Computed values

Sr2EuOsO6 (P21/c) was studied in r2SCAN, where its Eu spin moment magnitude (with SOC) equals 6.00 Bohr magnetons and its Os spin moment magnitude (with SOC) equals 1.25 Bohr magnetons.
Within r2SCAN + spin-orbit coupling, electrons as charge carriers in trigonal GaAgCaF6 (No. 163) is found to have a S at carrier concentration 1e+18 cm⁻³ and T = 300 K of -417 uV/K, a S at carrier concentration 1e+19 cm⁻³ and T = 300 K of -224 uV/K and a S at carrier concentration 1e+20 cm⁻³ and T = 300 K of -71 uV/K.
Within r2SCAN+rVV10, rhombohedral SnBi3K3S8 (No. 166) is found to have an effective mass of holes in the a–b plane of 1.4 mₑ and a hole effective mass along [001] of 14 mₑ.
Fm-3m Pt(111) on P63/mmc InSe(0001) was studied in r2SCAN+rVV10 (remark: this method failed a lab check: work of separation), where its W_sep equals 0.84 J m⁻².
Within HSE06+D3, ScBr3 (R-3) is found to have a computed energy gap of 4.41 eV. Experiment gives it an optical gap of 3.5 eV (p to d band edge, approximate, optical absorption).
Within HSE06, trigonal WZrSe3Te (No. 156) (under an applied pressure of 4 GPa) is found to have a computed energy gap of 0.00 eV.
Within r2SCAN, trigonal TiNpSrO6 (No. 163) is found to have a magnetic moment per atom of 0.11 Bohr magnetons per atom.
The (111) surface of Li2Ca (Fd-3m) (ending in half a plane of Ca over Li) was studied in r2SCAN, where its WF equals 2.92 eV.
orthorhombic MgBa (No. 74) was studied in r2SCAN, where its Ba-site V_zz equals -2.92 ×10²¹ V/m², its EFG asymmetry (Ba) equals 0.06, its size of the Ba NMR quadrupolar coupling C_Q equals 16.6 MHz, its highest Ba NQR frequency equals 8.33 MHz, its Mg-site V_zz equals -0.28 ×10²¹ V/m² and its EFG asymmetry (Mg) equals 0.82.
Within r2SCAN+rVV10 with HSE06 band edges, CuGaSe2 (110) covered by Bi2SiO5 (110) is found to have a valence band step from the substrate to the film of -2.84 eV and a conduction band step from the substrate to the film of -0.471 eV.
A Zr atom occupying an Ac lattice site (Zr_Ac) in trigonal WAcTmO6 (No. 149) was studied in r2SCAN with HSE06 band edges (remark: further charges may be stable), where its ZPL energy for hole capture by the 0 charge state equals 3.67 eV, its lattice relaxation energy for hole capture by the 0 charge state equals 1.09 eV, its mean energy of the phonons coupled to hole capture by a centre of charge 0 equals 75 meV, its Huang–Rhys factor (lower bound) for hole capture in the 0 charge state equals 14.4, its classical NMP hole-capture barrier (initial charge state 0) equals 1.54 eV and its E_em (radiative h⁺ capture, initial charge 0) equals 2.59 eV.
KSrNb2O6 (P4/mmm) was studied in PBEsol, where its min. optical phonon freq. at Γ (imag. as negative) equals 92.33 cm-1, its basal-plane ρ_e-ph at room temperature equals 12.61 micro-ohm cm, its c-axis electron-phonon resistivity at room temperature equals 11.62 micro-ohm cm, its electron-phonon coupling constant λ equals 0.180 and its mean free path of electrons at room temperature equals 17.90 nm.
Within r2SCAN with HSE06 band edges, Fe on Ga's site in InGaN2 (Pmc21) is found to have a number of singly occupied orbitals in the +2 charge state of 3, a number of singly occupied orbitals in the +1 charge state of 4 and a number of singly occupied orbitals in the 0 charge state of 5.
tetragonal NiRbC2N2Cl (No. 139) was studied in OFR2, where its maximum spin magnetic moment on a single atom equals 1.526 Bohr magnetons.
Within r2SCAN with HSE06 band edges, interstitial H in CuPt-ordered GaAlAs2 (R3m) (in the growth that favours it most) is found to have an E_form at the VBM (q = +1) of 1.35 eV and an E_form at the VBM (q = -1) of 2.99 eV.
Within r2SCAN, rhombohedral Pd3Mg2Si (No. 166) is found to have a Pd 4d orbital occupancy per atom of 9.4, a centroid of the occupied Pd 4d PDOS (E_F = 0) of -3.57 eV, a Si 3p orbital occupancy per atom of 3.1 and a centroid of the occupied Si 3p PDOS (E_F = 0) of -3.98 eV.
Within r2SCAN, CrPd6Sn (P4/mmm) is found to have a plasma frequency of 3.01 eV, an RMS Fermi velocity of 2.39 ×10⁵ m/s, a resistivity–mean free path product (ρλ) of 15.3 ×10⁻¹⁶ Ω m², a lowest plasma frequency ω_p of 2.90 eV, a plasma frequency along the direction where it is highest of 3.24 eV and a product of resistivity and electron mean free path along the most favourable axis of 13.9 ×10⁻¹⁶ Ω m².
fluorite-type strontium fluoride was studied in revPBE, where its E_f equals -3.81 eV/atom. Measurements on it find a formation enthalpy of -289 kcal/mol, or -4.177 eV/atom (298 K).
SrPt6B2 (P6/mmm) was studied in r2SCAN, where its plasma frequency equals 5.00 eV, its RMS Fermi velocity equals 7.44 ×10⁵ m/s, its resistivity–mean free path product (ρλ) equals 15.5 ×10⁻¹⁶ Ω m², its lowest plasma frequency ω_p equals 4.87 eV, its plasma frequency along the direction where it is highest equals 5.25 eV and its product of resistivity and electron mean free path along the most favourable axis equals 15.0 ×10⁻¹⁶ Ω m².
Within r2SCAN, trigonal SnZn6Ca2 (No. 164) is found to have a Ca-site V_zz of -0.20 ×10²¹ V/m², an EFG asymmetry (Ca) of 0.00, a size of the Ca NMR quadrupolar coupling C_Q of 0.201 MHz, a highest Ca NQR frequency of 0.043 MHz, a Zn-site V_zz of -2.31 ×10²¹ V/m² and an EFG asymmetry (Zn) of 0.63.
monoclinic ZrSnP2O8 (No. 12) was studied in r2SCAN, where its 11 component of the elastic stiffness tensor in Voigt notation equals 92.6 GPa, its 12 component of the elastic stiffness tensor in Voigt notation equals 49.9 GPa, its 13 component of the elastic stiffness tensor in Voigt notation equals 35.9 GPa, its 22 component of the elastic stiffness tensor in Voigt notation equals 190 GPa, its 23 component of the elastic stiffness tensor in Voigt notation equals 58.8 GPa and its 33 component of the elastic stiffness tensor in Voigt notation equals 106 GPa.
Within PBEsol, tetragonal GaCs2Cl5 (No. 107) (fixed Cs2InCl5 cell) is found to have a min. optical phonon freq. at Γ (imag. as negative) of 23.90 cm-1, a mean high-frequency relative permittivity of 2.584, a long-wavelength index of refraction (isotropic average) of 1.607 and a linear birefringence (e-ray index minus o-ray index) of -0.041.
Within r2SCAN+U, rhombohedral CaNi2P2O8 (No. 148) is found to have a formation energy relative to the convex hull of 42 meV/atom and a mass per unit volume of 4.17 g cm⁻³.
Within r2SCAN, GdSc3O6 (P21/c) (remark: the magnetic order is undecided) is found to have a max. atomic moment of 6.87 Bohr magnetons, a μ_0M of 0.66 T and an energy of the lowest non-ferromagnetic order relative to the ferromagnetic state of 0.0 meV per magnetic atom.
Within r2SCAN, fluorine interstitial at the interface between type-B NiSi2(111) and Si(111) (1.95×10¹⁴/cm²) (remark: another sort of site lies lower; an idealized interface; this method failed its lab check) is found to have a Φ_Bn of 0.16 eV and a p-type Schottky barrier height of 0.62 eV.
orthorhombic HfSc3P4 (No. 65) was studied in r2SCAN, where its colour parameter L* equals 69, its CIE a* equals -3, its b* (CIELAB color) equals -3 and its metric chroma C*_ab equals 4.
Within r2SCAN, Ba6PdPtAu2 (R3) is found to have a bulk elastic modulus of 24 GPa.
Within r2SCAN+rVV10, monoclinic C18H19BrO2 (No. 4) is found to have a formation energy relative to the convex hull of 169 meV/atom, a cohesive energy of 4.89 eV/atom and a mass per unit volume of 1.61 g cm⁻³.
Within r2SCAN, rhombohedral Au8Ca3Sb (No. 160) is found to have an interband imaginary permittivity ε″ at 0.5 eV of 78, an interband imaginary permittivity ε″ at 0.75 eV of 67, an interband imaginary permittivity ε″ at 1 eV of 60, an interband imaginary permittivity ε″ at 1.25 eV of 35, an interband imaginary permittivity ε″ at 1.5 eV of 28 and an interband imaginary permittivity ε″ at 2 eV of 16.
Within r2SCAN, orthorhombic RhHf3N (No. 63) is found to have a Rh-site V_zz of 13.4 ×10²¹ V/m², an EFG asymmetry (Rh) of 0.52, a N-site V_zz of -0.51 ×10²¹ V/m², an EFG asymmetry (N) of 0.08, a size of the N NMR quadrupolar coupling C_Q of 0.251 MHz and a highest N NQR frequency of 0.193 MHz.
orthorhombic Pb3BaTe4 (No. 65) was studied in r2SCAN+rVV10, without spin-orbit coupling, over all directions, where its conduction-band effective mass equals 0.18 mₑ.
Within r2SCAN, orthorhombic Ga6InZn (No. 25) is found to have a Ga 4s orbital occupancy per atom of 1.2, a centroid of the occupied Ga 4s PDOS (E_F = 0) of -5.83 eV, a Ga 4p orbital occupancy per atom of 2.0 and a centroid of the occupied Ga 4p PDOS (E_F = 0) of -3.89 eV.